First-principles data

r²SCAN gives tetragonal MgYLa₂C [#123] a reflectivity for light of wavelength 450 nm of 52 %, a reflectivity for light of wavelength 550 nm of 50 %, a reflectivity for light of wavelength 633 nm of 51 % and a reflectivity for light of wavelength 650 nm of 50 %.
SevenNet-l3i5 (machine-learned potential) gives TaTiGe [I4/mmm] a bulk modulus B_0 of 188 GPa.
r²SCAN gives tetragonal RhVNb₂ [#131] a ΔH_f of -0.27 eV/atom.
r²SCAN predicts that monoclinic Zn₂Mg₃La(801̄) surface [#12] (top layer LaMgZn, then Mg₄Zn₂) has an isotropic surface stress f (tensile positive) of 0.2 N/m.
r²SCAN+rVV10, against HSE06's band edges predicts that a tin-on-arsenic substitution (SnAs) in orthorhombic TaBa₃As₃O [#62] has an acceptor level above the VBM of 0.86 eV, a depth of the defect's deepest level from the nearer band edge of 0.78 eV, a defect-related photoluminescence (PL) peak energy of 0.58 eV and a classical barrier for nonradiative carrier capture of 0.43 eV.
r²SCAN predicts that monoclinic La₆N₅S [#12] has an imaginary part of the interband dielectric function at 3 eV of 3.6 and an imaginary part of the interband dielectric function at 5 eV of 6.9.
r²SCAN gives PdZn7 [Fm-3m] a theoretical E_g of 0.00 eV.
r²SCAN predicts that orthorhombic strontium tantalum oxynitride [#40] has an average electron effective mass of 0.52 m₀.
r²SCAN gives orthorhombic CuAuSb₂ [#38] a bulk resistivity at room temperature of 14.4 μΩ·cm.
r²SCAN+rVV10 gives tetragonal Pb₂AgCsCl₇ [#119] an imaginary part of the interband dielectric function at 0.5 eV of 2.3, an imaginary part of the interband dielectric function at 0.75 eV of 1.3, an imaginary part of the interband dielectric function at 1 eV of 0.25, an imaginary part of the interband dielectric function at 1.25 eV of 0.24, an imaginary part of the interband dielectric function at 1.5 eV of 0.51 and an imaginary part of the interband dielectric function at 2 eV of 0.88.
r²SCAN+rVV10 predicts that monoclinic Cd₃PI₂Cl [#6] has an electron occupation of the 3p subshell per chlorine atom of 5.7 and a Cl 3p-band center vs. VBM (occupied states) of -3.48 eV.
r²SCAN predicts that phenakite-type beryllium phosphorus nitride has a ΔH_f of -0.85 eV/atom.
r²SCAN with HSE06 band edges predicts that a zirconium-on-erbium substitution (ZrEr) in tetragonal Bi₂ErO₄Cl [#123] (optimal growth conditions for forming the defect) has a defect formation energy E^f for a mid-gap Fermi level of -0.85 eV.
r²SCAN with HSE06's shift predicts that amorphous Al73Ti22La5 oxide (remark: a learned potential made the glass) has a theoretical Tauc gap of 4.502 eV and a refractive index n at λ = 633 nm of 1.842.
r²SCAN with spin–orbit coupling predicts that C4H8N16O2 [P-1] has a hole-band spin splitting of 0.00 meV, a VB spin-splitting coefficient α of 0.00 eV Å, a spin-orbit-induced spin splitting in the conduction band of 0.00 meV and a spin-splitting parameter α of the conduction band of 0.00 eV Å.
r²SCAN+U gives monoclinic WLaBaNaO₆ [#4] a shear modulus G of 49 GPa and an elastic modulus (E) of 125 GPa.
HSE predicts that the (001) surface of Zn5TeSe4 [I-4m2] (ending in half a plane of Zn over Se, Zn, Se, Zn, Se, Zn and Se, from the bulk band edges) has a surface electron affinity χ of 3.58 eV.
r²SCAN+rVV10 shifted to the HSE06 gap gives orthorhombic VSO₄F₃ [#60] a n_∞ of 1.98, an ε_∞ of 3.91, a n at 589 nm of 2.34, a birefringence in the long-wavelength limit of 0.374, a double refraction for 589 nm light of 0.961 and a direct absorption edge (α = 1 μm⁻¹) of 2.05 eV.
r²SCAN predicts that columbite-type calcium metaniobate has a highest LO frequency of the IR-active modes of 906 1/cm.
r²SCAN gives rhombohedral PbBO₃ [#167] a shear modulus G of 37 GPa and an elastic modulus (E) of 100 GPa.
r²SCAN+rVV10 gives C18H15N5O [P-1] an average electron effective mass of 8.10 m₀.
r²SCAN+rVV10 predicts that monoclinic (NH₄)₂Pt(C₂O₄)₂·2H₂O [#14] has a formation energy relative to the convex hull of 92 meV/atom, a cohesion energy of 4.45 eV/atom, a volumetric mass density of 2.79 g/cc and a formation enthalpy with spin-orbit coupling of -0.897 eV/atom.
r²SCAN with spin–orbit coupling gives monoclinic GaCaLiP₂ [#12] a hole-band spin splitting of 0.00 meV, a VB spin-splitting coefficient α of 0.00 eV Å, a spin-orbit-induced spin splitting in the conduction band of 0.00 meV and a spin-splitting parameter α of the conduction band of 0.00 eV Å.
MACE-MPA-0 (machine-learned potential) predicts that tetragonal Al₅NiPt₂Ru₂ [#123] has a ΔH_f of -0.82 eV/atom.
r²SCAN+rVV10 gives a-Ge₁₃Sb₅₇Se₃₀ (remark: a learned potential made the glass) a harmonic vibrational heat capacity per unit mass at 500 K of 0.240 kJ/(kg K) and a harmonic vibrational heat capacity per unit mass at 600 K of 0.241 kJ/(kg K).
r²SCAN with spin–orbit coupling predicts that orthorhombic silver(III) oxide [#43] (remark: The undoped crystal's own electrons and holes change the coefficient by 10 μV/K or more up to 10¹⁹ per cm³ at 600 K and up to 10²⁰ at 900 K, and the second set's often at heavier doping and lower temperature too. Those values, of which some even have their sign reversed, hang on the gap, and on giving electrons and holes the same relaxation time. r2SCAN usually makes a gap too narrow. HSE06 gives these bands a gap of 1.71 eV) has an undoped Seebeck coefficient at 600 K of -479 μV/K and an undoped Seebeck coefficient at 900 K of -356 μV/K.
r²SCAN with HSE06 band edges predicts that an Ir/BeTe(001) stack (remark: this method failed a lab check: a barrier's change between two contacts on one III–V crystal; this method failed a lab check: a barrier's change between two nitrides or other such compounds on Si or Ge) has an n-type Schottky barrier of 2.18 eV and a p-type Schottky barrier of 0.23 eV.
r²SCAN gives tetragonal Ir₂NdGe₂ [#129] a bulk modulus B_0 of 169 GPa.
r²SCAN predicts that orthorhombic Bi₂Pd₅Sr [#71] has an abs(C_Q) for Bi of 396 MHz and a maximum bismuth nuclear quadrupole resonance (NQR) frequency of 61.5 MHz.
Boltzmann equation in r²SCAN predicts that trigonal Ga₂AgNaO₄ [#164] (temperature: 300) has an isotropic average of the lattice thermal conductivity tensor at 300 K (Boltzmann transport, r2SCAN meta-GGA) of 12.97 W/(m·K), a lowest directional κ_L at 300 K (r2SCAN, phonon BTE) of 7.33 W/(m·K), a max/min LTC anisotropy at 300 K (DFT-r2SCAN + BTE) of 2.15, an average phonon linewidth-to-frequency ratio at 300 K from the Boltzmann transport equation with r2SCAN of 2.06 % and a r2SCAN BTE coherent share of κ_lat at 300 K of 2.10 %.
HSE predicts that monoclinic Ta₃Mg₂O₈ [#12] (same cell size and shape as Mg₂V₃O₈) (remark: doubtful: a missing or small moment may come from starting with too little spin, or none) has a DOS within ~0.4 eV of E_F of 0.118 states/eV per atom.
r²SCAN+rVV10 predicts that HgTiO3 [R-3c] has a volumetric mass density of 8.70 g/cc, a decomposition energy (negative if stable) of 51 meV/atom and a cohesion energy of 5.00 eV/atom.